DFT results

Formula & Symmetry & Theory & E_form [eV/atom] \\
\hline
TaSb2 & I4/mcm & PBEsol & -0.11 \\